DFT results

amorphous C0.76H0.14B0.1 (ρ = 1.926 g/cm³) was studied in r2SCAN+rVV10 (remark: a learned potential made the glass), where its pressure equals 0.4 GPa.

Within r2SCAN+rVV10, amorphous Si–N (60 at.% Si and 40 at.% N, ρ = 2.742 g/cm³) (remark: a learned potential made the glass) is found to have a pressure of -1.0 GPa.

Within r2SCAN+rVV10, amorphous B0.56H0.44 (ρ = 1.771 g/cm³) (remark: a learned potential made the glass; the glass is under strong stress) is found to have a pressure of 14.6 GPa.

amorphous C81Si19 at 2.140 g/cm³ was studied in r2SCAN+rVV10 (remark: a learned potential made the glass), where its pressure equals -3.9 GPa.